Simulation summary

hexagonal Kr (P6₃/mmc) / DFT-LDA / energy relative to the face-centred cubic (fcc) structure -0.01 meV per atom